Li7TaO6 in R3, #146 by r2SCANh -> magnetic moment 0.00 μB per formula unit
Ta3C in Cmmm by r2SCAN -> magnetic moment 0.00 μB per formula unit
K2SrBe2F8 in R-3m, #166 by r2SCAN -> magnetic moment 0.00 μB per formula unit
Cs2KCd3 in P6_3/mmc, #194 by r2SCAN -> magnetic moment 0.00 μB per formula unit
La2Rh2I in P6_3/mmc, #194 by r2SCAN+rVV10 -> magnetic moment 0.00 μB per formula unit
PbZnF6 in R-3, #148 by r2SCAN+rVV10 -> magnetic moment 0.00 μB per formula unit
LaZn2In2 in I4/mmm, #139 by r2SCAN -> magnetic moment 0.00 μB per formula unit
GdHTe in P63/mmc by r2SCAN -> magnetic moment 0.00 μB per formula unit
MgNi3 in P6_3/mmc, #194 by r2SCAN (remark: another spin order may be lower) -> magnetic moment 1.44 μB per formula unit
Pb2ThF8 in P4/mmm, #123 by HSE06 -> magnetic moment 0.00 μB per formula unit
double perovskite Ba2MnMoO6 by PBE -> magnetic moment 0.00 μB per formula unit
SrMoF6 in Fm-3m, #225 by HSE06 (remark: other calculations of this phase find no net moment) -> magnetic moment 2.0 μB per formula unit
K2VMo5S6 in Pm, #6 by r2SCAN+rVV10 -> magnetic moment 0.00 μB per formula unit
PdNi2 in C2/c, #15 by PBEsol (remark: another spin order may be lower) -> magnetic moment 1.74 μB per formula unit
FeCo3 in P4/mmm, #123 by LDA -> magnetic moment 7.58 μB per formula unit
SrMgAg2 in Pnma, #62 by r2SCAN -> magnetic moment 0.00 μB per formula unit